First-principles data

| Crystal | Symmetry | System | Functional | T_N (fit to magnetic configurations) [K] |
|---|---|---|---|---|
| Pb₂ScOsO₆ | C2/m | transition: Néel | r²SCAN fit to orders, Monte Carlo | 99 |